HfNbFe4 (F-43m)
functional: DFT (r2SCAN)
V/N: 14 Å^3/atom